{"compound": "InSTeY", "space_group": "R3m", "method": "r2SCAN and r2SCAN+rVV10", "remark": "signs depend on the cell's orientation", "linear electrooptic coefficient r22 (ionic term) [pm/V]": -4.99, "linear electrooptic coefficient r33 (ionic term) [pm/V]": 5.58, "linear electrooptic coefficient r13 (ionic term) [pm/V]": -0.20, "linear electrooptic coefficient r51 (ionic term) [pm/V]": -0.57}
{"compound": "CaO6SnY2", "space_group": "R3", "method": "r2SCAN", "remark": "signs depend on the cell's orientation", "linear electrooptic coefficient r13 (ionic term) [pm/V]": -0.83, "linear electrooptic coefficient r33 (ionic term) [pm/V]": 0.75, "linear electrooptic coefficient r11 (ionic term) [pm/V]": -0.33, "linear electrooptic coefficient r22 (ionic term) [pm/V]": -0.46, "linear electrooptic coefficient r41 (ionic term) [pm/V]": -0.26, "linear electrooptic coefficient r51 (ionic term) [pm/V]": 0.15}
{"compound": "Ge4O9Pb", "space_group": "C2", "method": "r2SCAN", "remark": "signs depend on the cell's orientation", "linear electrooptic coefficient r22 (ionic term) [pm/V]": -4.48, "linear electrooptic coefficient r61 (ionic term) [pm/V]": -3.35, "linear electrooptic coefficient r12 (ionic term) [pm/V]": -2.73, "linear electrooptic coefficient r63 (ionic term) [pm/V]": -1.32, "linear electrooptic coefficient r52 (ionic term) [pm/V]": -1.31, "linear electrooptic coefficient r41 (ionic term) [pm/V]": -0.96}
{"compound": "Li8N2Se", "space_group": "I4_1md", "method": "r2SCAN", "remark": "signs depend on the cell's orientation", "linear electrooptic coefficient r13 (ionic term) [pm/V]": 0.65, "linear electrooptic coefficient r33 (ionic term) [pm/V]": 0.13, "linear electrooptic coefficient r51 (ionic term) [pm/V]": 0.23}
{"compound": "S4SnSr3", "space_group": "Pmm2", "method": "r2SCAN and r2SCAN+rVV10", "remark": "signs depend on the cell's orientation", "linear electrooptic coefficient r51 (ionic term) [pm/V]": 55.0, "linear electrooptic coefficient r13 (ionic term) [pm/V]": 2.31, "linear electrooptic coefficient r33 (ionic term) [pm/V]": 11.0, "linear electrooptic coefficient r42 (ionic term) [pm/V]": 0.51, "linear electrooptic coefficient r23 (ionic term) [pm/V]": -0.08}
{"compound": "Na2O6Si2Zn", "space_group": "Fdd2", "method": "r2SCAN", "remark": "signs depend on the cell's orientation", "linear electrooptic coefficient r23 (ionic term) [pm/V]": 1.03, "linear electrooptic coefficient r13 (ionic term) [pm/V]": 0.57, "linear electrooptic coefficient r42 (ionic term) [pm/V]": 0.33, "linear electrooptic coefficient r33 (ionic term) [pm/V]": 0.34, "linear electrooptic coefficient r51 (ionic term) [pm/V]": -0.06}
{"compound": "CaCu2F8", "space_group": "I422", "method": "r2SCAN", "remark": "signs depend on the cell's orientation", "linear electrooptic coefficient r41 (ionic term) [pm/V]": -0.84}
{"compound": "GaO5ScSr2", "space_group": "Ima2", "method": "r2SCAN", "remark": "signs depend on the cell's orientation", "linear electrooptic coefficient r33 (ionic term) [pm/V]": -2.67, "linear electrooptic coefficient r13 (ionic term) [pm/V]": 1.46, "linear electrooptic coefficient r51 (ionic term) [pm/V]": 0.62, "linear electrooptic coefficient r42 (ionic term) [pm/V]": 0.24, "linear electrooptic coefficient r23 (ionic term) [pm/V]": 0.05}
{"compound": "cubic Na3SbSe4", "space_group": "I-43m", "method": "r2SCAN and r2SCAN+rVV10", "remark": "signs depend on the cell's orientation", "linear electrooptic coefficient r41 (ionic term) [pm/V]": -0.82}
{"compound": "Cd2SSe", "space_group": "P-4m2", "method": "r2SCAN and r2SCAN+rVV10", "remark": "signs depend on the cell's orientation", "linear electrooptic coefficient r51 (ionic term) [pm/V]": -0.98, "linear electrooptic coefficient r13 (ionic term) [pm/V]": -0.97}
{"compound": "MgZnTe2", "space_group": "Cm", "method": "r2SCAN and r2SCAN+rVV10", "remark": "signs depend on the cell's orientation", "linear electrooptic coefficient r13 (ionic term) [pm/V]": 0.14, "linear electrooptic coefficient r51 (ionic term) [pm/V]": -0.07, "linear electrooptic coefficient r21 (ionic term) [pm/V]": -0.15, "linear electrooptic coefficient r11 (ionic term) [pm/V]": -0.17, "linear electrooptic coefficient r62 (ionic term) [pm/V]": -0.04, "linear electrooptic coefficient r33 (ionic term) [pm/V]": -0.12}
{"compound": "Cd4S2SeTe", "space_group": "I-42m", "method": "r2SCAN and r2SCAN+rVV10", "remark": "signs depend on the cell's orientation", "linear electrooptic coefficient r41 (ionic term) [pm/V]": -0.88, "linear electrooptic coefficient r63 (ionic term) [pm/V]": -0.83}